ordered Cs0.5Rb1.5Cd2OS2 [P1]
functional: SevenNet-l3i5 (machine-learned potential)
unit-cell volume: 378.5 Å³
number of atoms in the cell: 14

FrSbS3 [P21]
functional: r2SCAN+rVV10
conventional cell volume (10 atoms): 326.4 Å³
volume per atom: 32.64 Å³

Cs2K2HgSb2 [R-3m]
functional: r²SCAN
conventional cell volume (hexagonal axes): 1063 Å³
number of formula units Z: 3

Sc2InN3 [C2/c]
functional: PBEsol
unit cell volume (24 atoms): 278.5 Å³

FeSi-type CoSi
functional: GFN1-xTB (tight binding)
volume of the conventional unit cell: 91.94 Å³
number of formula units Z: 4

BeAg2SiO4 [I-4]
functional: r²SCAN
cell volume V (16 atoms): 177.6 Å³

Rb4CuAu3O8 [Cm]
functional: HSE06
volume of the unit cell: 691.6 Å³
number of atoms in the cell: 32
volume per atom: 21.61 Å³

Zr2MnSi2 [P4/mbm]
functional: r²SCAN
cell volume (Z = 2): 170.7 Å³

KAgSe [P4/nmm]
functional: PET-MAD-S 1.6 (machine-learned potential)
volume of the unit cell: 157.1 Å³
number of atoms in the cell: 6

MnSeO4 [Cmcm]
functional: r2SCAN+U+rVV10
unit cell volume (24 atoms): 310.6 Å³

CeIr3 [P6_3/mmc]
functional: r²SCAN
cell volume V: 426.7 Å³
number of formula units Z: 6
volume per atom: 17.78 Å³

ordered Mg0.5Zn0.5O [P3m1]
functional: LDA+U
unit cell volume: 45.81 Å³
number of atoms in the cell: 4